At the CHGNet 0.3.0 (machine-learned potential) level, La2Au2SnAs [P-6m2] shows a cell volume of 152.3 Å³, a number of atoms in the cell of 6 and a volume per atom of 25.38 Å³.